Simulation summary

formula  symmetry  theory  remark  result
Rb$_{2}$FeSbF$_{6}$  I4/mmm  HSE  -  calculated smallest direct band-gap energy E$_{g}$,dir 2.10 eV; calculated E$_{gap}$ with SO coupling 2.06 eV
Li3SnSb3Te6Se  R3  HSE  -  calculated smallest direct band-gap energy E$_{g}$,dir 0.82 eV
C$_{28}$H$_{38}$Cl$_{2}$Cu$_{2}$N$_{2}$P$_{2}$PtS$_{2}$  P-1  HSE  -  calculated smallest direct band-gap energy E$_{g}$,dir 3.44 eV; calculated E$_{gap}$ with SO coupling 3.31 eV; calculated lowest direct energy gap with spin–orbit effects 3.41 eV
SrAg$_{2}$F$_{8}$  I422  HSE  -  calculated smallest direct band-gap energy E$_{g}$,dir 3.77 eV; calculated E$_{gap}$ with SO coupling 3.59 eV
Si$_{2}$Se  Cmcm  HSE  -  calculated smallest direct band-gap energy E$_{g}$,dir 0.50 eV; calculated E$_{gap}$ with SO coupling 0.49 eV; calculated lowest direct energy gap with spin–orbit effects 0.49 eV
Ag$_{8}$Ir(BC$_{4}$N$_{4}$)$_{7}$(CN)$_{4}$  P1  HSE  -  calculated smallest direct band-gap energy E$_{g}$,dir 4.61 eV
NaHoNiWO6  P21  HSE  4f levels left out  calculated smallest direct band-gap energy E$_{g}$,dir 4.38 eV; calculated E$_{gap}$ with SO coupling 4.20 eV
K$_{3}$PaU$_{2}$O$_{9}$  P-3m1  HSE  -  calculated smallest direct band-gap energy E$_{g}$,dir 3.92 eV
Sc2Pt2GeTe  I-42d  r²SCAN  -  calculated smallest direct band-gap energy E$_{g}$,dir 0.50 eV
BaCuVS3  Cmcm  HSE  -  calculated smallest direct band-gap energy E$_{g}$,dir 0.97 eV
LiAgZnF$_{6}$  P4$_{2}$nm  r²SCAN  -  calculated smallest direct band-gap energy E$_{g}$,dir 1.23 eV
Cs2CeCl6  P-3m1  HSE  -  calculated smallest direct band-gap energy E$_{g}$,dir 3.21 eV
PuHIBr  R3m  HSE  -  calculated smallest direct band-gap energy E$_{g}$,dir 3.07 eV
Ge5TeSe4  R3m  HSE  -  calculated smallest direct band-gap energy E$_{g}$,dir 0.78 eV; calculated E$_{gap}$ with SO coupling 0.45 eV
BiHgF$_{5}$  C2/c  HSE  -  calculated smallest direct band-gap energy E$_{g}$,dir 4.57 eV; calculated E$_{gap}$ with SO coupling 4.41 eV; calculated lowest direct energy gap with spin–orbit effects 4.41 eV
InMnY$_3$S$_7$  #173  HSE  -  calculated smallest direct band-gap energy E$_{g}$,dir 3.02 eV
Au2In2TeS3  C2  HSE  -  calculated smallest direct band-gap energy E$_{g}$,dir 1.92 eV; calculated E$_{gap}$ with SO coupling 1.68 eV
β-CrPO4  Cmcm  r2SCAN+U  -  calculated smallest direct band-gap energy E$_{g}$,dir 2.92 eV
C9H16B10O  P-1  HSE  -  calculated smallest direct band-gap energy E$_{g}$,dir 4.77 eV; calculated E$_{gap}$ with SO coupling 4.76 eV
C16H15ClN2O  P-1  HSE  -  calculated smallest direct band-gap energy E$_{g}$,dir 2.46 eV; calculated E$_{gap}$ with SO coupling 2.45 eV
Li2InRhO4  P2/m  r²SCAN  -  calculated smallest direct band-gap energy E$_{g}$,dir 1.69 eV
Cu2MnSiSe4  Pmn21  r²SCAN  -  calculated smallest direct band-gap energy E$_{g}$,dir 1.29 eV
RbNiCr$_{2}$O$_{8}$  P-3  HSE  -  calculated smallest direct band-gap energy E$_{g}$,dir 2.00 eV
C$_{6}$H$_{16}$Br$_{4}$CuN$_{2}$  P-1  HSE  -  calculated smallest direct band-gap energy E$_{g}$,dir 2.17 eV
MoF$_{5}$  C2/c  r2SCAN+U+rVV10  -  calculated smallest direct band-gap energy E$_{g}$,dir 1.50 eV
Rb$_{2}$Mg$_{2}$Si$_{2}$O$_{7}$  P-31m  HSE  -  calculated smallest direct band-gap energy E$_{g}$,dir 7.03 eV
La$_{2}$BiO$_{5}$  C2  r²SCAN  -  calculated smallest direct band-gap energy E$_{g}$,dir 1.60 eV; calculated E$_{gap}$ with SO coupling 1.32 eV
Sr4Hf3O10  Cmce  HSE  -  calculated smallest direct band-gap energy E$_{g}$,dir 5.79 eV; calculated E$_{gap}$ with SO coupling 5.75 eV; calculated lowest direct energy gap with spin–orbit effects 5.77 eV
Pb$_{3}$CuO$_{4}$  Cmcm  HSE  -  calculated smallest direct band-gap energy E$_{g}$,dir 2.67 eV; calculated E$_{gap}$ with SO coupling 2.59 eV
KTlIn$_{2}$Te$_{4}$  I422  HSE  -  calculated smallest direct band-gap energy E$_{g}$,dir 2.03 eV
ZnAl$_{2}$GeN$_{4}$  Pmn2$_{1}$  HSE  -  calculated smallest direct band-gap energy E$_{g}$,dir 4.42 eV; calculated E$_{gap}$ with SO coupling 4.42 eV
CsKCo2Cl8  P-1  HSE  -  calculated smallest direct band-gap energy E$_{g}$,dir 2.57 eV